Li2PdS (F-43m) | r²SCAN | calculated band gap: 0.0 eV
MgB2Te4 (I4/m) | SevenNet-l3i5 (machine-learned potential) | bulk modulus: 26 GPa
Zr7S12 (P-1), (011) surface, ending in 2 S over 2 Zr | r²SCAN | work function: 5.1 eV
Pt2PdB (Imma) | r²SCAN | volume: 14 Å³ per atom
defect chalcopyrite CdGa2Se4(112), outermost layer 1.5 Se (out of 2 Se), subsurface CdGa2, from the bulk band edges | HSE06 | surface electron affinity: 4.4 eV
SnSiO4 (P312), P312 order with 88% unlike pairs | r²SCAN | hole mass (harmonic mean over directions): 3.111 m_e | energy relative to the P63 order: -1.170 meV/atom
FeTe2O5 (Pna2_1) | r2SCAN+U | energy above hull: 23 meV/atom | density: 5.40 g/cm³ | formation energy with spin-orbit coupling: -1.256 eV/atom
Ni5Zn2Sn (I4/mmm) | r²SCAN | electrons per atom (filled shells, Ni 3d): 9.0 | band centre from the Fermi level (filled shells, Ni 3d): -1.77 eV | electrons per atom (filled shells, Zn 3d): 10 | band centre from the Fermi level (filled shells, Zn 3d): -7.49 eV | electrons per atom (filled shells, Sn 5s): 1.4 | band centre from the Fermi level (filled shells, Sn 5s): -8.72 eV
KHI2 (I4/mcm) | PBEsol0 | calculated band gap: 5.4 eV
CoPd4Pt (C2/m) | r²SCAN | magnetisation: 0.52 T | spin polarisation at Fermi level: -63 %
Ta4Nb3W (P4/mmm) | r2SCAN+rVV10 (remark: doubtful: it includes the strain energy of another functional's geometry) | energy of formation: 0.0 eV per atom
AlTaO4 (Pnc2) | r²SCAN | hole Frohlich coupling: 3.71 | hole polaron binding: 331 meV | mean longitudinal polar phonon: 84 meV
ZrAg2 (I4/mmm) | HSE06 | energy of formation: 0.0 eV per atom
Tl3SbS4 (P-1) | r2SCAN+rVV10 | elastic constant (C24): -1.3 GPa | elastic constant (C25): 0.2 GPa | elastic constant (C26): 3.0 GPa | elastic constant (C34): 2.1 GPa | elastic constant (C35): 0.6 GPa | elastic constant (C36): -0.6 GPa
Zr2CoRh5 (P4/mmm), double counting: fixed, bands: r2scan, kelvin: 600 | r2SCAN+DMFT at 600 K with a fixed double counting, paramagnetic | paramagnet's gap by DMFT: 0.0 eV | mass enhancement by DMFT: 1.33 | paramagnet's largest lasting local moment along one axis by DMFT: 0.57 μB | largest instantaneous local moment along one axis by DMFT: 1.56 μB
InGa3BP5 (R3m), -2.25% biaxial strain in the (11-20) plane, other dimensions held | r²SCAN | calculated band gap: 0.3 eV